[G0W0 from r2SCAN (with r2SCAN's spin-orbit coupling added)] orthorhombic TlBiO3 (Pnma): calculated minimum direct band gap (G0W0+SOC) = 1.87 eV, calculated direct QP gap minus fundamental QP gap (G_0W_0, SOC included) = 0.13 eV
[DFT-r2SCAN] monoclinic Ca2Ir3O8 (C2/m), spin-unpolarized: calculated band gap = 0.00 eV
[DFT-r2SCAN] cubic MnV4Se8 (F-43m), at T = 600 K: phonon frequency below which 50% of the heat is carried for a grain size of 100 nm = 48 cm^-1, phonon frequency below which 90% of the heat is carried for a grain size of 100 nm = 88 cm^-1
[DFT-r2SCAN] rhombohedral Ba3Lu4O9 (R3), neutral V(Ba), lattice site 3a (0 0 0.58), μ_Ba at the Ba-rich limit: E_f (unrelaxed) = 9.23 eV, net moment change = 1.8 μ_B
[r2SCAN + spin-orbit coupling] hexagonal KLiCdH4 (P6_3): valence-band spin splitting = 41 meV, spin splitting of the conduction band = 5 meV
[DFT-r2SCAN] monoclinic Na3Bi2InS6 (C2/m): CBM effective mass = 0.54 m_e
[r2SCAN+rVV10] monoclinic Y3CoBi (P2_1/m): Y 4d PDOS at EF (states/eV/Y atom) = 0.87, Co 3d PDOS at EF (states/eV/Co atom) = 0.46, Bi 6s PDOS at EF (states/eV/Bi atom) = 0.017, Bi 6p PDOS at EF (states/eV/Bi atom) = 0.10
[DFT-r2SCAN] CdSi(As0.75P0.25)2 (I-42d), disordered solid solution: enthalpy of formation = -0.22 eV atom⁻¹
[DFT-r2SCAN] monoclinic Ti8C4O3 (C2/m), (010) surface, terminated by Ti4C2O over Ti4C2O2 and, on the other side, terminated by Ti4C2O2 over Ti4C2O: mean surface excess energy per unit area = 1.69 J m-2, mean direction-averaged surface stress (tensile positive) = 3.5 N/m
[r2SCAN+U] triclinic Co5(P2O7)4 (P-1): energy above the ground-state hull = 132 meV/atom, calculated density = 3.26 g/cm^3
[r2SCAN+U] monoclinic Ac2ScVO6 (P2_1/c): 3d orbital population per Sc atom (occupied states) = 1.2, scandium 3d band centre (filled states only, valence band top at zero) = -4.30 eV, 6d orbital population per Ac atom (occupied states) = 1.1, actinium 6d band centre (filled states only, valence band top at zero) = -4.25 eV, 5f orbital population per Ac atom (occupied states) = 0.4, actinium 5f band centre (filled states only, valence band top at zero) = -3.70 eV
[DFT-r2SCAN] triclinic Ta6S (P-1), at T = 600 K (remark: metallic, and in good metals electrons carry most of the heat; the lattice part leaves out scattering by electrons, so may be too high): lattice contribution to the thermal conductivity parallel to a = 3.6 W/m-K, lattice thermal conductivity along [010] = 3.6 W/m-K, lattice thermal conductivity along [001] = 3.2 W/m-K
[r2SCAN+rVV10] orthorhombic CsTl3Cl4 (Cmmm): average Bader volume per Cs atom = 37.2 Å3, average Bader volume per Tl atom = 33.3 Å3, average Bader volume per Cl atom = 34.2 Å3
[HSE06 on a learned potential's paths] tetragonal ordered ZnTe0.5Se0.5 (P-4m2), Zn vacancy hopping, ion charge: 2, path: the easiest: migration energy barrier = 0.94 eV
[DFT-r2SCAN] hexagonal Zr3Cu4Ge2 (P-62m): enthalpy of formation = -0.53 eV atom⁻¹
[r2SCANh] Be8Ge7AsP16 (P-4): total magnetic moment per atom = 0.00 Bohr magnetons per atom